Calculated properties

| crystal | symmetry | method | unit cell volume (hexagonal axes) [Å³] | number of atoms in the cell | volume per atom [Å³] |
|---|---|---|---|---|---|
| CsRbSrSe2O8 | R3m | r2SCAN+D3(BJ) | 654.8 | 39 | 16.79 |